First-principles data

tetragonal perovskite TaRbO3 (P4mm, #99) by DFT-r2SCAN => magnetic moment per formula unit 0.00 μB
tetragonal Mg3Sr4 (I4/mmm, #139) by DFT-r2SCAN => magnetic moment per formula unit 0.00 μB
hexagonal GaCuMn (P-6m2, #187) by DFT-PBEsol (remark: another spin order may be lower) => magnetic moment per formula unit 2.86 μB
monoclinic AlKTe2 (C2/c, #15) by r²SCAN+rVV10 => magnetic moment per formula unit 0.00 μB
orthorhombic AlV5C2 (Immm, #71) by DFT-r2SCAN => magnetic moment per formula unit 0.00 μB
orthorhombic Al5Ru6Nb (Immm, #71) by DFT-r2SCAN => magnetic moment per formula unit 0.00 μB
monoclinic Ce3Si2S8Cl (C2/c, #15) by DFT-r2SCAN => magnetic moment per formula unit 0.00 μB
orthorhombic NbP4O12 (Pbcn, #60) by DFT-r2SCAN (remark: the magnetic order is undecided) => magnetic moment per formula unit 1.00 μB
tetragonal BeZn2MgO4 (I-42m, #121) by DFT-r2SCAN => magnetic moment per formula unit 0.00 μB
rhombohedral Bi2PbCs2Te5 (R3m, #160) by r²SCAN+rVV10 => magnetic moment per formula unit 0.00 μB
rhombohedral GaInCs2F6 (R-3m, #166) by r²SCAN+rVV10 => magnetic moment per formula unit 0.00 μB
orthorhombic SnIr3Fe2 (Cmmm, #65) by DFT-r2SCAN => magnetic moment per formula unit 0.00 μB